Simulation summary

r²SCAN predicts that La₂Fe₁₄C [P4₂/mnm, No. 136] has a ⟨q_Bader⟩(La) of 1.28 e, a ⟨q_Bader⟩(Fe) of -0.08 e and a ⟨q_Bader⟩(C) of -1.41 e. r2SCAN+rVV10 gives CsK2In3Cl6 [C2/m] a ⟨q_Bader⟩(Cs) of 0.84 e, a ⟨q_Bader⟩(K) of 0.85 e, a ⟨q_Bader⟩(In) of 0.76 e and a ⟨q_Bader⟩(Cl) of -0.80 e.